DFT results

formula  symmetry  method  remark  result  expt.
rhombohedral ordered K$_{0.5}$Na$_{0.5}$BH$_4$  R$\bar{3}$m  DFT-r2SCAN  -  distance to the convex hull 1 meV atom⁻¹; atomisation energy per atom 3.17 eV per atom; theoretical density 1.24 g/cm³  -
triclinic C$_{12}$H$_{16}$BrNO$_3$  P$\bar{1}$  r2SCAN+rVV10  -  distance to the convex hull 197 meV atom⁻¹; atomisation energy per atom 4.65 eV per atom; theoretical density 1.70 g/cm³  -
monoclinic Na$_9$AcSi$_4$S$_{12}$  C2  DFT-r2SCAN  -  distance to the convex hull 0.0 meV atom⁻¹; atomisation energy per atom 3.94 eV per atom; theoretical density 2.67 g/cm³; formation energy with SOC -1.352 eV per atom  -
triclinic C$_7$H$_7$IN$_2$O$_3$  P$\bar{1}$  r2SCAN+rVV10  -  distance to the convex hull 412 meV atom⁻¹; atomisation energy per atom 4.65 eV per atom; theoretical density 2.26 g/cm³; formation energy with SOC -0.153 eV per atom  -
C4H7O2N  P21  r2SCAN+rVV10  -  distance to the convex hull 192 meV atom⁻¹; atomisation energy per atom 4.49 eV per atom; theoretical density 1.47 g/cm³  -
monoclinic Li$_6$Yb(BO$_3$)$_3$  P2$_1$/c  DFT-r2SCAN  -  distance to the convex hull 3 meV atom⁻¹; atomisation energy per atom 5.54 eV per atom; theoretical density 3.53 g/cm³; formation energy with SOC -2.615 eV per atom  -
orthorhombic BaScF$_5$  Immm  DFT-r2SCAN  -  distance to the convex hull 84 meV atom⁻¹; atomisation energy per atom 5.69 eV per atom; theoretical density 3.39 g/cm³  -
Ir2Se3  R-3c  DFT-r2SCAN  -  distance to the convex hull 47 meV atom⁻¹; atomisation energy per atom 4.69 eV per atom; theoretical density 10.81 g/cm³; formation energy with SOC -0.320 eV per atom  -
Al2BBiO6  C2/c  DFT-r2SCAN  -  distance to the convex hull 96 meV atom⁻¹; atomisation energy per atom 5.83 eV per atom; theoretical density 5.33 g/cm³; formation energy with SOC -2.505 eV per atom  -
monoclinic RbAgScBr$_5$  C2/c  r2SCAN+rVV10  -  distance to the convex hull 52 meV atom⁻¹; atomisation energy per atom 3.51 eV per atom; theoretical density 4.14 g/cm³  -
ZnHfN2  P3m1  DFT-r2SCAN  -  distance to the convex hull 0.0 meV atom⁻¹; atomisation energy per atom 5.53 eV per atom; theoretical density 9.37 g/cm³; formation energy with SOC -1.173 eV per atom  -
Tl2ScGaI6  R3  r2SCAN+rVV10  -  distance to the convex hull 72 meV atom⁻¹; atomisation energy per atom 2.95 eV per atom; theoretical density 5.34 g/cm³; formation energy with SOC -0.837 eV per atom  -
MgNi(OH)2Cl2  P3m1  r2SCAN+U+rVV10  -  distance to the convex hull 40 meV atom⁻¹; theoretical density 3.17 g/cm³  -
Cs2F8U  Imm2  DFT-r2SCAN  -  distance to the convex hull 0.0 meV atom⁻¹; atomisation energy per atom 4.68 eV per atom; theoretical density 4.95 g/cm³; formation energy with SOC -3.447 eV per atom  -
SrCuZn(PO4)2  P-1  DFT-r2SCAN  -  distance to the convex hull 14 meV atom⁻¹; atomisation energy per atom 5.15 eV per atom; theoretical density 4.45 g/cm³  -
hexagonal CsMgI$_3$  P6$_3$/mmc  r2SCAN+rVV10  -  distance to the convex hull 0.0 meV atom⁻¹; atomisation energy per atom 2.87 eV per atom; theoretical density 4.46 g/cm³; formation energy with SOC -1.462 eV per atom  -
hexagonal CsNpTe$_2$  P6$_3$/mmc  r2SCAN+rVV10  -  distance to the convex hull 0.0 meV atom⁻¹; atomisation energy per atom 4.12 eV per atom; theoretical density 6.34 g/cm³; formation energy with SOC -1.344 eV per atom  -
orthorhombic Nd$_2$Te$_3$  Pnma  r2SCAN+rVV10  4f levels left out  distance to the convex hull 0.0 meV atom⁻¹; theoretical density 6.86 g/cm³; formation energy with SOC -1.727 eV per atom  density 7 g/cm³ (orthorhombic, 298 K); Nd2Te3 (phase not stated): formation enthalpy -190 kcal/mol, or -1.65 eV/atom (298 K)
trigonal CaPaUS$_6$  P$\bar{3}$1c  r2SCAN+rVV10  -  distance to the convex hull 78 meV atom⁻¹; atomisation energy per atom 5.51 eV per atom; theoretical density 4.85 g/cm³; formation energy with SOC -1.799 eV per atom  -
KHgCrF6  P-31c  r2SCAN+U  -  distance to the convex hull 22 meV atom⁻¹; theoretical density 4.46 g/cm³; formation energy with SOC -2.589 eV per atom  -
cubic ZnMnCr$_4$Te$_8$  F$\bar{4}$3m  r2SCAN+rVV10  -  distance to the convex hull 0.0 meV atom⁻¹; atomisation energy per atom 3.36 eV per atom; theoretical density 6.04 g/cm³; formation energy with SOC -0.479 eV per atom  -
orthorhombic Rb$_3$BrCl$_2$  Immm  r2SCAN+rVV10  -  distance to the convex hull 9 meV atom⁻¹; atomisation energy per atom 3.27 eV per atom; theoretical density 3.07 g/cm³  -
tetragonal RbBaUS$_4$  I4mm  r2SCAN+rVV10  -  distance to the convex hull 5 meV atom⁻¹; atomisation energy per atom 4.93 eV per atom; theoretical density 4.57 g/cm³; formation energy with SOC -1.888 eV per atom  -
orthorhombic SnS  Cmcm  r2SCAN+rVV10  -  distance to the convex hull 112 meV atom⁻¹; atomisation energy per atom 3.68 eV per atom; theoretical density 4.17 g/cm³; formation energy with SOC -0.401 eV per atom  SnS (Pnma): cohesive energy 682 kJ/mol (heats of formation); SnS (herzenbergite, Pnma): density 5.22 g/cm³, formation enthalpy -24 kcal/mol, or -0.52 eV/atom